{"compound": "tetragonal B4CsH16Lu", "space_group": "I41/a, no. 88", "method": "r2SCAN shifted to the HSE06 gap", "static refractive index n(0)": 1.57, "electronic contribution to the dielectric constant": 2.46, "n at 589 nm": 1.59, "birefringence Δn at long wavelengths": 0.005, "refractive-index anisotropy at 589 nm": 0.006, "Abbe number (ν_d)": 47}
{"compound": "monoclinic francium bismuth fluoride Fr3BiF7", "space_group": "Cm, no. 8", "method": "r2SCAN shifted to the HSE06 gap", "static refractive index n(0)": 1.59, "electronic contribution to the dielectric constant": 2.54, "n at 589 nm": 1.62, "birefringence Δn at long wavelengths": 0.017}